When a (0001)-oriented surface of hexagonal gallium monotelluride in P63/mmc, no. 194 (top layer Te, then Ga, from the bulk band edges) is calculated with r²SCAN+rVV10, the surface ionization potential is 4.7 eV. Experiment gives GaTe (C2/m) a surface ionisation energy of 4.95 eV.
When a (010)-oriented surface of SnB2S4 in P21/c, no. 14 (top layer S, then B, from the bulk band edges) is calculated with HSE06 hybrid DFT, the surface ionization potential is 6.0 eV.
When a (100)-oriented surface of CaSnF6 in Fm-3m, no. 225 is calculated with r2SCAN meta-GGA, the surface ionization potential is 9.7 eV.
When a (010)-oriented surface of BaMg2Ti2O7 in Imm2, no. 44 (top layer O, then 2 Mg, from the bulk band edges) is calculated with r2SCAN meta-GGA, the surface ionization potential is 6.1 eV.